Calculated properties

Crystal  Symmetry  Functional  Net magnetic moment per formula unit [μB]
Li5Pt  No. 191  DFT-r2SCAN  0.00